Sc2YLaO6 (space group P4/mmm, No. 123) by DFT-r2SCAN → unit-cell volume (Z = 1) 130.4 Å³
Sc8NSe3S3 (space group R-3m, No. 166) by DFT-r2SCAN → unit-cell volume (hexagonal axes) 862.7 Å³, number of formula units Z 3